DFT results

Task: estimate the HSE06 with spin-orbit coupling result for PbSnS<sub>2</sub> (space group No. 166).
Answer: HSE06+SOC band gap 0.00 eV and E<sub>inv</sub> (HSE06, negative for inverted bands) -0.01 eV

Task: estimate the HSE06 with spin-orbit coupling result for PbBiTe<sub>2</sub>I (space group No. 11).
Answer: HSE06+SOC band gap 0.28 eV, E<sub>inv</sub> (HSE06, negative for inverted bands) -0.31 eV and HSE06 topologically non-trivial gap 0.28 eV